| compound | symmetry | method | V$_{zz}$ at the Co nucleus [×10²¹ V/m²] | asymmetry parameter η of the Co EFG tensor | magnitude of the Co quadrupole coupling constant [MHz] | highest-frequency Co NQR line [MHz] | V$_{zz}$ at the Rh nucleus [×10²¹ V/m²] | asymmetry parameter η of the Rh EFG tensor |
|---|---|---|---|---|---|---|---|---|
| CoRhIr | P3m1 | r2SCAN | -2.00 | 0.00 | 20.4 | 4.36 | -1.74 | 0.00 |